Crystal & Symmetry & System & Theory & Lattice thermal conductivity (k_L) [W/m-K] & Monoisotopic lattice thermal conductivity [W/m-K] & Polycrystalline lattice thermal conductivity (100 nm grain size) [W/m-K] & Lattice thermal diffusivity α_L [mm²/s] & ρc_v [MJ/(m³ K)] & Anharmonic phonon linewidth as a percentage of phonon frequency (weighted by heat capacity) \\
\hline
Ag2MnGeS4 & I-4 & evaluated at temperature T = 300 K & r2SCAN meta-GGA & 0.67 & 0.67 & 0.58 & 0.39 & 1.72 & 5.2 \\